{"formula": "LaKCs2I6", "sg": "Fm-3m", "xc": "PBE0", "unit cell volume [Å³]": 2209, "number of formula units Z": 4}
{"formula": "MnRbCl4", "sg": "P4/mmm", "xc": "r2SCAN+U", "unit cell volume [Å³]": 178.4, "number of atoms in the cell": 6}
{"formula": "Li2W3O9", "sg": "P-3m1", "xc": "PET-OMAD-S (machine-learned potential)", "cell volume (Z = 1) [Å³]": 171.2, "volume per atom [Å³]": 12.23}
{"formula": "SrGeBr6", "sg": "R-3m", "xc": "PET-MAD-S 1.6 (machine-learned potential)", "volume of the conventional unit cell (hexagonal axes, Z = 3) [Å³]": 877.6}
{"formula": "Co3Pd", "sg": "Imm2", "xc": "EAM (force field)", "unit cell volume (Z = 2) [Å³]": 97.47, "volume per atom [Å³]": 12.18}
{"formula": "WOsLiO6", "sg": "Cmmm", "xc": "r²SCAN", "cell volume V (36 atoms) [Å³]": 391.7}
{"formula": "antifluorite potassium selenide", "sg": "Fm-3m", "xc": "r2SCAN+rVV10", "conventional cell volume [Å³]": 443.9, "number of atoms in the cell": 12, "volume per atom [Å³]": 36.99}
{"formula": "GaScCs2Te4", "sg": "C2", "xc": "PBEsol", "cell volume V (Z = 2) [Å³]": 649.1}
{"formula": "orthorhombic perovskite strontium plumbate", "xc": "HSE06", "cell volume [Å³]": 290.2, "number of formula units Z": 4}
{"formula": "Sn7Ge3Si2", "sg": "P3m1", "xc": "optPBE-vdW", "unit-cell volume [Å³]": 369.5, "number of atoms in the cell": 12, "volume per atom [Å³]": 30.79}
{"formula": "Mn4Se3Br2", "sg": "P-3m1", "xc": "r2SCAN+rVV10", "unit cell volume (Z = 1) [Å³]": 216.9, "volume per atom [Å³]": 24.10}
{"formula": "MgHfO3", "sg": "R-3", "xc": "r2SCAN+D3(BJ)", "unit cell volume (hexagonal axes, 30 atoms) [Å³]": 340.5}
{"formula": "GaReSi", "sg": "P4/nmm", "xc": "BLYP", "unit cell volume (Z = 2) [Å³]": 88.38}
{"formula": "InAlSb2", "sg": "P-4m2", "xc": "BLYP", "unit-cell volume [Å³]": 140.1, "number of formula units Z": 1}
{"formula": "orthorhombic perovskite strontium hafnate", "sg": "Pnma", "xc": "SCAN", "cell volume [Å³]": 270.0, "number of atoms in the cell": 20}
{"formula": "double perovskite AgCs2AsCl6", "sg": "Fm-3m", "xc": "HSE06+D3", "cell volume V [Å³]": 1104, "number of formula units Z": 4}
{"formula": "ZrHfSe4", "sg": "R-3m", "xc": "PBEsol", "volume of the unit cell (hexagonal axes) [Å³]": 379.1, "number of formula units Z": 3}
{"formula": "AsSeO", "sg": "I4/mmm", "xc": "r²SCAN", "conventional cell volume (Z = 4) [Å³]": 198.8, "volume per atom [Å³]": 16.56}
{"formula": "rock-salt cadmium oxide", "xc": "PBE", "unit cell volume [Å³]": 110.1, "number of atoms in the cell": 8}
{"formula": "ScCu2As2", "sg": "P-3m1", "xc": "r2SCAN+rVV10", "unit cell volume (5 atoms) [Å³]": 84.45, "volume per atom [Å³]": 16.89}
{"formula": "Ag2Ir2Ca3SrN2", "sg": "Fmmm", "xc": "HSE06", "cell volume [Å³]": 810.4, "number of formula units Z": 4}
{"formula": "L12 Ir3Ta", "xc": "r²SCAN", "volume of the conventional unit cell [Å³]": 59.55, "number of atoms in the cell": 4, "volume per atom [Å³]": 14.89}
{"formula": "RuMo2Nb3", "sg": "Cmmm", "xc": "MACE-MPA-0 (machine-learned potential)", "unit cell volume (24 atoms) [Å³]": 398.6}
{"formula": "Mo9TiTa2", "sg": "Immm", "xc": "r2SCAN+SOC", "cell volume V (24 atoms) [Å³]": 382.5}
{"formula": "Ca9Te2SeC9", "sg": "P-62m", "xc": "SevenNet-l3i5 (machine-learned potential)", "cell volume (21 atoms) [Å³]": 425.7}
{"formula": "B2 RhMg", "xc": "PBE", "volume of the unit cell (2 atoms) [Å³]": 30.60}
{"formula": "kesterite CZTSe", "xc": "PET-OMat-S (machine-learned potential)", "volume of the unit cell (Z = 2) [Å³]": 382.1}
{"formula": "ordered ZnTe0.75S0.25", "sg": "P-43m", "xc": "PBEsol", "volume of the unit cell [Å³]": 204.7, "number of atoms in the cell": 8, "volume per atom [Å³]": 25.59}
{"formula": "ordered Mg0.25Zn0.75O", "sg": "Cm", "xc": "r²SCAN", "conventional cell volume (16 atoms) [Å³]": 189.0}
{"formula": "Ga3AlCO4", "sg": "Cc", "xc": "r²SCAN", "volume of the unit cell (36 atoms) [Å³]": 479.7, "volume per atom [Å³]": 13.33}
{"formula": "AlNi3Sc2", "sg": "P6_3/mmc", "xc": "r²SCAN", "unit cell volume [Å³]": 171.1, "number of formula units Z": 2, "volume per atom [Å³]": 14.26}
{"formula": "W13Nb3", "sg": "Amm2", "xc": "r²SCAN", "volume of the unit cell [Å³]": 519.4, "number of atoms in the cell": 32, "volume per atom [Å³]": 16.23}